DFT results

## tetragonal HgAg2SiS4 (I-42m, No. 121), (001) slab, outermost layer a half layer of Ag, subsurface 2 S, from the bulk band edges
hybrid DFT (HSE06) results
E_vac − E_CBM: 4.1 eV

## rhombohedral ScLa3O6 (R-3, No. 148), (21-34) slab, outermost layer LaO, subsurface LaO and O, from the bulk band edges
DFT (r2SCAN) results
E_vac − E_CBM: 0.2 eV

## ScAl2F9 (P-3m1), (0001) surface, ending in half a plane of F over Al, from the bulk band edges
hybrid DFT (HSE06) results
E_vac − E_CBM: 3.5 eV

## CuZnAs (F-43m), (110) surface, 4.1 Å film
DFT (r2SCAN) results
E_vac − E_CBM: 3.5 eV

## CrOCl, sheet, +0.5% uniaxial strain in its plane, at right angles to a shortest lattice vector
hybrid DFT (HSE06) results
E_vac − E_CBM: 4.3 eV